When interstitial Te (Te_i) in GeSb2Te4 in R3m is calculated with DD-RSH-CAM (remark: further charges may be stable), the E(0/2−) - E_VBM is 0.07 eV and the E_CBM - E(0/2−) is 0.26 eV.
We ran HSE on a Rb vacancy (VRb) in Rb2S2 in P-62m (site 3g at 0.64 0 0.5) (remark: further charges may be stable) and found that its E(0/−) - E_VBM is 0.65 eV and its E_CBM - E(0/−) is 2.03 eV.
We ran r²SCAN with HSE06 band edges on a F substitutional on O (FO) in Cd2OSe in I-42d (remark: Its formation energy is below zero at every Fermi level, so either the crystal takes up this defect in bulk, or a competing phase that would limit it isn't listed) and found that its E(+/0) - E_VBM is 0.83 eV and its E_CBM - E(+/0) is 0.01 eV.
When O vacancy in SrY2Si3O10 in P-1 (site 2i at 0.03 0.71 0.04) is calculated with DD-RSH-CAM, the E(2+/0) - E_VBM is 4.77 eV, the E_CBM - E(2+/0) is 4.08 eV, the E(0/−) - E_VBM is 8.14 eV and the E_CBM - E(0/−) is 0.71 eV.
When Al on C's site in Be2C in Fm-3m is calculated with r²SCAN with HSE06 band edges (remark: further charges may be stable), the E(3+/2+) - E_VBM is 0.07 eV, the E_CBM - E(3+/2+) is 1.84 eV, the E(2+/+) - E_VBM is 0.49 eV, the E_CBM - E(2+/+) is 1.42 eV, the E(+/0) - E_VBM is 0.97 eV and the E_CBM - E(+/0) is 0.94 eV.
We ran HSE on Zr on Lu's site in Fr3Lu(PO4)2 in P-3m1 and found that its E(+/0) - E_VBM is 4.85 eV and its E_CBM - E(+/0) is 1.23 eV.
When an Y substitutional on La (YLa) in cubic La2O3 in Ia-3 (site 8a at 0 0 0) is calculated with r²SCAN with HSE06 band edges, the E(+/0) - E_VBM is 0.55 eV and the E_CBM - E(+/0) is 4.38 eV.
When Zn vacancy in CdZnGe2P4 in I-4 is calculated with HSE (remark: further charges may be stable), the E(2+/+) - E_VBM is 0.37 eV, the E_CBM - E(2+/+) is 1.47 eV, the E(+/0) - E_VBM is 0.44 eV, the E_CBM - E(+/0) is 1.41 eV, the E(0/2−) - E_VBM is 0.53 eV and the E_CBM - E(0/2−) is 1.32 eV.